Simulation summary

According to HSE, αII-VO(PO4) has an ion-clamped dielectric constant of 3.78, a refractive index n of 1.94, an optical anisotropy Δn of 0.345, a sub-bandgap reflectance of 0.103 and an electronic polarizability volume of 9.06 Å³ per formula unit.